Simulation summary

## ordered Mg$_{0.5}$Hg$_{0.25}$Zn$_{0.25}$Se$_{0.25}$Te$_{0.75}$ in P1, No. 1
mBEEF results
remark: doubtful: it includes the strain energy of another functional's geometry
energy relative to the ordered Pmm2 structure: -12.71 meV per atom